band alignment (HSE06, as a correction to r²SCAN) gives the wurtzite beryllium telluride(10-10) surface (against: CdTe) a HSE06 conduction band offset relative to CdTe of 1.58 eV, a hole barrier height Φh from CdTe (HSE06) of -0.18 eV and a minimum band offset relative to CdTe (HSE06) of -0.18 eV.